DFT results

* InAl3P3As in Pmm2: PBEsol theoretical band gap 1.3 eV
* monoclinic PtSeTe in C2/m: HSE06 theoretical band gap 0.0 eV
* hexagonal Ni7Pt in P-6m2: PBEsol theoretical band gap 0.0 eV
* trigonal Ca2CuGaNi3Si in P3m1: HSE06 theoretical band gap 0.0 eV
* monoclinic ordered Rb2Se0.5S2.5 in Cm: HSE06 theoretical band gap 2.2 eV
* monoclinic Bi5O12Ru2 in C2/m: HSE06 theoretical band gap 1.6 eV
* monoclinic BrTeTl3 in C2/m, +3% (100) biaxial strain: evGW@r2SCAN theoretical band gap 1.1 eV
* monoclinic aluminum monotelluride (AlTe) in C2/m: HSE06+D3(BJ) theoretical band gap 2.1 eV